Calculated properties

| crystal | symmetry | functional | result |
|---|---|---|---|
| CuNa2PtSn2 | #156 | DFT (r2SCAN) | unit cell volume 119.8 Å³; number of atoms in the cell 6 |
| CTi3 | #62 | HISS | unit cell volume 209.4 Å³; number of formula units Z 4 |
| Ca3Ni3Si2 | #62 | DFT (r2SCAN) | cell volume V 651.8 Å³; number of atoms in the cell 32; volume per atom 20.37 Å³ |
| Ni2VZn3 | #123 | SevenNet-l3i5 (machine-learned potential) | unit-cell volume (6 atoms) 75.84 Å³ |